First-principles data

Crystal & Space group & Functional & Result \\
\hline
CCo2Pr2Si & Immm, orthorhombic & DFT-PBE & cell volume (12 atoms) 217.6 Å³ \\
N3Nb2V & C2/m, monoclinic & DFT-r2SCAN & cell volume 243.3 Å³; number of formula units Z 4 \\
isokite (CaFMgO4P) & - & DFT-r2SCAN & cell volume (Z = 4) 363.8 Å³; volume per atom 11.37 Å³ \\
LaGe2 & P-3m1 & DFT-PBE & cell volume (Z = 1) 73.08 Å³ \\
Mo2Ta & Fd-3m, cubic & HISS & cell volume (24 atoms) 400.1 Å³; volume per atom 16.67 Å³ \\
KYPo2 & R-3m & r2SCAN+rVV10 & cell volume (hexagonal axes) 448.1 Å³; number of atoms in the cell 12; volume per atom 37.34 Å³ \\
Rb2SnO2 & P212121 & DFT-r2SCAN & cell volume 488.8 Å³; number of atoms in the cell 20; volume per atom 24.44 Å³ \\
ordered Ge0.75Si0.25 & P3m1, trigonal & MACE-MPA-0 (machine-learned potential) & cell volume (8 atoms) 181.3 Å³; volume per atom 22.67 Å³ \\